{"compound": "Ba1 La1 Se4 Sr2", "space_group": "P2/m", "method": "r2SCAN+rVV10", "product of resistivity and electron mean free path along the least favourable axis [×10⁻¹⁶ Ω m²]": 39.2}
{"compound": "Cr1 S6 V3", "space_group": "P-1", "method": "r2SCAN", "formation energy from the elements [eV per atom]": -1.15}